First-principles data

C$_2$GaSnTi$_4$ (space group P$\bar{6}$m2) by r²SCAN → absorption cross section per unit volume of a small sphere in water from 400 to 700 nm 13 μm²/μm³, absorption cross section per unit volume of a small sphere in water from 700 to 1350 nm 5.1 μm²/μm³
C27H18Br2 (space group C2) by r²SCAN+rVV10 → ratio of bulk modulus to shear modulus 2.58, longitudinal sound velocity 3.05 km s⁻¹, transverse wave speed c$_T$ 1.54 km s⁻¹, average sound speed v$_{avg}$ 1.73 km s⁻¹, θ$_D$ 229 K, amorphous limit of the lattice thermal conductivity 0.68 W/mK
CrIrPd$_2$ (space group P4/mmm) by r²SCAN → average QTAIM charge of Cr 1.08 e, average QTAIM charge of Ir -0.56 e, average QTAIM charge of Pd -0.26 e
Pd$_3$Ti (space group P6$_3$/mmc) by PBEsol → bulk modulus B$_0$ 206 GPa
potassium metaborate (space group R$\bar{3}$c) by r²SCAN → root-mean-square displacement of K along one axis at 298 K 0.130 Å, root-mean-square displacement of B along one axis at 298 K 0.114 Å, root-mean-square displacement of O along one axis at 298 K 0.132 Å
MgN$_2$V (space group P6$_3$/mmc), in the MgMoN$_2$ lattice by r²SCAN+SOC → net spin moment 0.24 μ_B/atom
C$_{14}$H$_4$S$_{12}$ (space group P2$_1$) by mBEEF → calculated band-gap energy 1.73 eV
AuBaPtSr (space group P3m1) by r²SCAN → reflectance dip wavelength 460 nm, reflectance R(λ$_{dip}$) 24 %
Nb3Mo4Cu (space group I4/mmm) by r²SCAN → softest optical mode frequency at q = 0 (negative if unstable) 106.0 cm^-1
Al2Ru (space group P4/mmm) by HSE06 → DOS near E$_F$ (about ±0.4 eV) 0.288 states/eV per atom
NiPt$_3$ (space group P4/mmm), (100) slab, terminated by a half layer of NiPt, with 2 Pt beneath by r²SCAN → displacement of surface nickel atoms away from the middle of the slab -0.31 Å, displacement of surface platinum atoms away from the middle of the slab -0.48 Å
B$_4$Zr$_3$ (space group Immm) by r²SCAN → cell volume per atom 12.1 Å3/atom
wolframite-type NiMoO4 (space group P2/c), Bi substituting for Mo, 1 in 8 by HSE06 (remark: not the ground state; doubtful: it includes the strain energy of another functional's geometry) → substitution energy 7.22 eV
Cl$_4$NaTlZn (space group P2$_1$/m) by HSE06 → calculated band-gap energy 5.24 eV
RbS$_6$TaU (space group P312) by r²SCAN+rVV10 shifted to the HSE06 gap → calculated absorption onset energy minus bandgap 0.16 eV, lowest photon energy with direct absorption coefficient α$_{dir}$ ≥ 10 μm⁻¹ 2.35 eV, direct absorption coefficient at 589 nm 3.5 per μm, photovoltaic efficiency limit of a 0.5 μm film from direct optical transitions 20.9 %
FeBO3 (space group Pnma) by r²SCAN+U → CBM effective mass 16.00 m₀